Calculated properties

(0001) rhombohedral Ag2MnTeO6 surface (R3, No. 146), Ag termination above 3 O and Te, from the bulk band edges | HSE06 | surface electron affinity χ 3.5 eV
(100) orthorhombic Ba5P4 surface (Cmce, No. 64), P termination above 2 Ba, from the bulk band edges | HSE06 | surface electron affinity χ 2.8 eV
(01-15) rhombohedral Ba2CaC6O6N6 surface (R-3, No. 148), O termination above O and N, from the bulk band edges | r²SCAN | surface electron affinity χ 1.5 eV
(0001) trigonal NiGa2S4 surface (P-3m1, No. 164), S termination above Ga, from the bulk band edges | HSE06 | surface electron affinity χ 3.3 eV